Computed values

| Crystal | Symmetry | Method | Magnetic moment [μB per formula unit] |
|---|---|---|---|
| Li2MgGeO4 | Pnma, no. 62 | r2SCAN | 0.00 |